Simulation summary

DFT-r2SCAN run on GaAlN₂ (space group R3m, #160) finished: volume of the unit cell (hexagonal axes) = 131.1 Å³, number of formula units Z = 3
SevenNet-l3i5 (machine-learned potential) run on GaGeBi₂ (space group Fm-3m, #225) finished: volume of the unit cell = 410.8 Å³, number of formula units Z = 4
PET-OMat-S (machine-learned potential) run on SrAuP (space group P-6m2, #187) finished: volume of the unit cell (9 atoms) = 213.0 Å³
PET-OMat-S (machine-learned potential) run on Hf3Ga2 (space group P4/mbm) finished: volume of the unit cell = 193.9 Å³, number of atoms in the cell = 10, volume per atom = 19.39 Å³